Crystal & Symmetry & Method & n-type pinning energy below the CBM [eV] & E_pin(p-type) − E_VBM [eV] \\
\hline
tetragonal bismuth oxyselenide & I4/mmm, No. 139 & the study of doping limits (r2SCAN, against HSE06's band edges) & -0.46 & 0.20 \\